Simulation summary

K3LuI6 in C2; r2SCAN+rVV10; theoretical band gap 3.99 eV